Simulation summary

r2SCAN meta-GGA run on Ba3Ge4S in I4/mcm finished: volume of the conventional unit cell = 972.5 Å³, number of atoms in the cell = 32, volume per atom = 30.39 Å³
r2SCAN meta-GGA run on Ag2AuI3 in C2 finished: unit cell volume = 414.6 Å³, number of atoms in the cell = 12, volume per atom = 34.55 Å³
DFT (PBEsol) run on orthorhombic lanthanum scandate in Pnma finished: cell volume = 261.4 Å³, number of atoms in the cell = 20
PET-OMat-S (machine-learned potential) run on tetragonal Co2NiGe3 in P4/mmm finished: cell volume = 76.34 Å³, number of atoms in the cell = 6
r2SCAN meta-GGA run on rhombohedral Y3As2 in R-3m finished: conventional cell volume (hexagonal axes) = 420.2 Å³, number of atoms in the cell = 15
MACE-MPA-0 (machine-learned potential) run on orthorhombic Sr2BiNbO6 in Pmm2 finished: unit-cell volume (Z = 1) = 175.3 Å³, volume per atom = 17.53 Å³
r2SCAN meta-GGA run on tetragonal Tl2AgScF6 in I4/m finished: unit-cell volume = 338.2 Å³, number of formula units Z = 2
r2SCAN meta-GGA run on tetragonal Hf3PtN in P4/nmm finished: unit cell volume = 329.0 Å³, number of formula units Z = 4, volume per atom = 16.45 Å³
r2SCAN meta-GGA run on cubic CdV2O4 in Fd-3m (remark: not the ground state) finished: cell volume = 651.7 Å³, number of formula units Z = 8, volume per atom = 11.64 Å³
DFT (PBEsol) run on orthorhombic V3TiC4 in Cmmm finished: volume of the conventional unit cell (16 atoms) = 143.8 Å³, volume per atom = 8.985 Å³
r2SCAN meta-GGA run on tetragonal Pt2NBr in P-4m2 finished: unit cell volume (4 atoms) = 66.95 Å³
PET-OMat-S (machine-learned potential) run on trigonal In4N3Sb in P3m1 finished: volume of the conventional unit cell (Z = 1) = 159.3 Å³, volume per atom = 19.91 Å³
MACE-MPA-0 (machine-learned potential) run on tetragonal Si7C in I-42m finished: unit cell volume = 276.8 Å³, number of atoms in the cell = 16
r2SCAN+rVV10 run on monoclinic Pt2Sb3Te in P21 finished: unit cell volume = 277.9 Å³, number of atoms in the cell = 12
HSE12s run on orthorhombic TiTaSi4 in F222 finished: unit cell volume = 337.9 Å³, number of formula units Z = 4
PET-MAD-S 1.6 (machine-learned potential) run on trigonal Sr3Mg2Ag2Bi4 in P-3m1 finished: unit-cell volume = 344.0 Å³, number of formula units Z = 1, volume per atom = 31.27 Å³